Simulation summary

[PBE in a virtual crystal] W–6Os strained −1% glide, +1% normal (remark: counted from the easy core): hard-core energy = 127 meV per b